## zinc-blende manganese monotelluride
r²SCAN+rVV10 results
relative energy of the rock-salt structure: 28 meV atom⁻¹